Computed values

Task: estimate the r2SCAN result for Th6Mn23-type Hf6Co23.
Answer: phonon cutoff frequency 329 cm⁻¹, first moment of the normalized phonon density of states 193 cm⁻¹, Debye temp. (from avg. phonon frequency) 370 K, widest gap in the phonon density of states 6 cm⁻¹, ZPVE 35.9 meV atom⁻¹ and specific heat at constant volume at 298 K 0.275 J/g·K

Q: What does r2SCAN give for Hf5BN4 in I4/m?
A: The phonon cutoff frequency is 688 cm⁻¹, the first moment of the normalized phonon density of states is 329 cm⁻¹, the Debye temp. (from avg. phonon frequency) is 630 K, the widest gap in the phonon density of states is 233 cm⁻¹, the ZPVE is 61.1 meV atom⁻¹ and the specific heat at constant volume at 298 K is 0.204 J/g·K.

Task: estimate the r2SCAN result for ZnTe6O13 in R-3.
Answer: phonon cutoff frequency 791 cm⁻¹, frequency of the highest longitudinal optical (LO) mode at the Γ point 789 cm⁻¹, first moment of the normalized phonon density of states 322 cm⁻¹, Debye temp. (from avg. phonon frequency) 619 K, widest gap in the phonon density of states 45 cm⁻¹ and ZPVE 60.0 meV atom⁻¹

Q: What does r2SCAN give for Y3MnAlS7 (yttrium manganese aluminum sulfide) in P6_3?
A: The phonon cutoff frequency is 495 cm⁻¹, the frequency of the highest longitudinal optical (LO) mode at the Γ point is 494 cm⁻¹, the first moment of the normalized phonon density of states is 214 cm⁻¹, the Debye temp. (from avg. phonon frequency) is 411 K, the widest gap in the phonon density of states is 67 cm⁻¹ and the ZPVE is 39.8 meV atom⁻¹.